Crystal; Symmetry; Functional; Volume of the unit cell (hexagonal axes, Z = 3) [Å³]; Volume per atom [Å³]
Cr₃Se₈; R-3, rhombohedral; r2SCAN; 690.4; 20.92